Q: What does r²SCAN+U give for Sr(VO)2(PO4)2·4H2O in Cc?
A: The paramagnetic Curie–Weiss temperature is 2.1 K.

Q: What does r²SCAN+rVV10 give for C5H10N2O6 in P2_1?
A: The ratio of bulk modulus to shear modulus is 3.63, the longitudinal sound velocity is 3.69 km s⁻¹, the transverse speed of sound is 1.65 km s⁻¹, the mean sound velocity vm is 1.87 km s⁻¹, the ΘD is 272 K and the κL,min is 0.93 W m-1 K-1.